Calculated properties

r2SCAN gives VMnAl in #107 a N(E) within ~0.2 eV of EF of 0.884 states/eV per atom and an average band velocity magnitude at EF of 2.485 10⁵ m/s. r2SCAN+rVV10 predicts that amorphous (Al2O3)0.449(ZrO2)0.478(TiO2)0.072 (remark: a learned potential made the glass) has a ρ of 4.165 g/cm^3, a Young's modulus of 155.542 GPa, an average cation coordination number of 5.324, a mean bond length ⟨d⟩ of 1.950 Å and a formation energy E_f of -3.369 eV atom⁻¹. r2SCAN predicts that pseudo-hollandite TlCr5Se8 has a magnitude of the spin contribution to the chromium magnetic moment in the presence of SOC of 2.93 μB and a total ms (with SOC) of 15.00 μB per formula unit. HSE06 predicts that a H interstitial defect (H_{i}) in stibiocolumbite (NbSbO4) has an ε(0/+1) − Ev of 3.13 eV, an Ec − ε(0/+1) of 0.60 eV, an ε(-1/0) − Ev of 3.20 eV and an Ec − ε(-1/0) of 0.53 eV.